Calculated properties

* trigonal S3SeSn2Zn2 [P3m1]: DFT-HSE06 cell volume V (8 atoms) 221.6 Å³
* monoclinic Li9MoO32Tc7 [Cm]: DFT-r2SCAN cell volume V 1286 Å³, number of atoms in the cell 98
* orthorhombic Mg2Na4S3Se [Fmm2]: DFT-PBEsol cell volume V 1012 Å³, number of atoms in the cell 40, volume per atom 25.30 Å³
* B2 ErZn: DFT-r2SCAN cell volume V (Z = 1) 43.68 Å³
* Nb2Co2GeTi [Pmc21]: DFT-r2SCAN cell volume V 173.7 Å³, number of formula units Z 2
* cubic perovskite KO3Ta: DFT-r2SCAN cell volume V 63.80 Å³, number of formula units Z 1
* monoclinic Ga4Ta3V [Cm]: SevenNet-0 (machine-learned potential) cell volume V 254.9 Å³, number of formula units Z 2
* rhombohedral Hf2LaNaO6 [R3]: DFT-r2SCAN cell volume V (hexagonal axes) 399.1 Å³, number of formula units Z 3, volume per atom 13.30 Å³
* MoVTe4 [P-6m2]: rev-vdW-DF2 cell volume V (6 atoms) 151.1 Å³
* tetragonal B4MnNb2SiV5 [I4cm]: DFT-r2SCAN cell volume V 581.4 Å³, number of formula units Z 4
* orthorhombic CdSb [Pbca]: vdW-DF-cx cell volume V (Z = 8) 466.2 Å³
* hexagonal CGaNbZr [P63mc]: MACE-MPA-0 (machine-learned potential) cell volume V 126.8 Å³, number of atoms in the cell 8
* LiPt [P63/mmc]: DFT-PBE cell volume V 55.68 Å³, number of formula units Z 2, volume per atom 13.92 Å³
* Mo2Ru [P-3m1]: DFT-HSE06 cell volume V (6 atoms) 88.73 Å³, volume per atom 14.79 Å³
* orthorhombic Mo2Nb [Cmcm]: TM cell volume V (12 atoms) 195.1 Å³
* PtNi [R-3m]: SevenNet-0 (machine-learned potential) cell volume V (hexagonal axes) 81.01 Å³, number of atoms in the cell 6, volume per atom 13.50 Å³
* perovskite CaCl3Cs: PBE+D3 cell volume V (5 atoms) 156.9 Å³
* ZrVAl2 [I4/mmm]: DFT-r2SCAN cell volume V 133.5 Å³, number of formula units Z 2
* MoSeS [P-3m1]: r2SCAN+D3(BJ) cell volume V 229.4 Å³, number of atoms in the cell 12
* Ca2Rh2Hg [Immm]: DFT-r2SCAN cell volume V (10 atoms) 214.4 Å³
* tetragonal As3BiGaIn3 [P4/mmm]: r2SCAN+rVV10 cell volume V 192.3 Å³, number of atoms in the cell 8, volume per atom 24.03 Å³
* hexagonal BaIn9Ir2 [P6/mmm]: DFT-r2SCAN cell volume V (Z = 1) 298.3 Å³
* olivine-type Cd2GeO4: LAK cell volume V (Z = 4) 398.4 Å³
* rhombohedral Na2O [R-3m]: DFT-PBEsol cell volume V (hexagonal axes) 298.1 Å³, number of atoms in the cell 18